{"compound": "CuAl", "space_group": "P213", "method": "DFT (PBEsol)", "lowest optical phonon frequency at Γ (imaginary shown as negative) [cm^-1]": 80.71}
{"compound": "Cl4HgLa2O2", "space_group": "P-4m2, #115", "method": "DFT (r2SCAN)", "E_f [eV atom⁻¹]": -2.55}
{"compound": "potassium iodate", "space_group": "Pc, #7", "method": "r2SCAN, for one domain at 0 K", "abs(d33) [pC/N]": 19.8}
{"compound": "FeMoO12S3", "space_group": "Pc, #7", "method": "DFT (r2SCAN)", "remark": "the magnetic order is undecided", "largest atom-resolved magnetic moment [μB]": 3.89, "μ0M [T]": 0.11, "energy change from FM to the most stable non-FM ordering [meV per magnetic atom]": -60}
{"compound": "BeTe2Zn", "space_group": "R3m, #160", "method": "r2SCAN+rVV10", "magnetic moment per atom [μB/atom]": 0.00}
{"compound": "MgRhSeCl3", "space_group": "P21/m", "method": "r2SCAN+rVV10", "remark": "or more", "electron effective mass in the heaviest direction [mₑ]": 50}
{"compound": "Al2GaP3", "space_group": "P3m1, #156", "method": "r2SCAN+D3(BJ)", "cell volume per atom [Å³/atom]": 20.2}
{"compound": "Cu2KS2(001) surface", "space_group": "I4/mmm, #139", "method": "DFT (PBE)", "work function Φ [eV]": 2.04}
{"compound": "rhombohedral antimony selenide", "system": "sheet, 2 layers thick", "method": "PET-MAD-S 1.6+D3(BJ) (machine-learned potential)", "energy of cleavage [J m⁻²]": 0.37}
{"compound": "Pt2HgIn", "space_group": "I4/mmm", "method": "DFT (PBE)", "calculated band gap [eV]": 0.00}
{"compound": "WGeSi", "space_group": "I4mm", "method": "DFT (PBEsol)", "orientation-averaged ρλ product [10⁻¹⁶ Ω m²]": 43.08, "product of resistivity and electron mean free path in the ab plane [10⁻¹⁶ Ω m²]": 48.89, "ρ0 × λ (∥ c) [10⁻¹⁶ Ω m²]": 34.81, "ν (Hill average)": 0.186, "polycrystalline P-wave velocity [km s⁻¹]": 6.238, "transverse acoustic velocity vT in polycrystalline form [km s⁻¹]": 3.874}
{"compound": "Ba2N8Si5", "space_group": "R3m, #160", "method": "DFT (r2SCAN)", "crystal density [g/cm³]": 4.35, "E_hull (compound itself excluded from the hull) [meV/atom]": 66, "E_coh per atom [eV atom⁻¹]": 5.69}